First-principles data

When FeTi2O5 in C2/c, monoclinic is calculated with r2SCAN+U, the mean onsite force constant of the iron atoms is 151 N/m, the mean onsite force constant of the titanium atoms is 342 N/m and the mean onsite force constant of the oxygen atoms is 200 N/m.
When a vertical W0.5Mo0.5Se2/WSTe heterostructure of monolayers is calculated with r2SCAN+rVV10 with HSE06 band edges, the conduction band offset ΔE_c (positive if lower in WSTe) is -0.630 eV.
When TiVN2 in R-3m is calculated with SCAN (remark: doubtful: it includes the strain energy of another functional's geometry), the enthalpy of formation is -1.58 eV/atom.
We ran AMSET without the carriers' screening of phonons (r2SCAN's bands fitted to HSE06's, with spin-orbit coupling) on BaSnGeAs2 in P42mc (temperature: 300, bands: hse06, carriers: electrons, doping: 19) and found that its electron mobility at room temperature (AMSET) is 94 cm2/V·s, its AMSET electron mobility along the second-best axis at room temperature is 120 cm2/V·s, its fraction of electron scattering due to polar phonons in the pure crystal at room temperature is 99 %, its inverse electron lifetime due to polar phonons in the impurity-free crystal at room temperature is 59.2 per ps, its electron drift mobility μ computed using AMSET at a carrier density of 10¹⁹ cm⁻³ and 300 K is 79 cm2/V·s and its σ (AMSET, n_e = 10¹⁹ cm⁻³, T = 300 K) is 127 S/cm.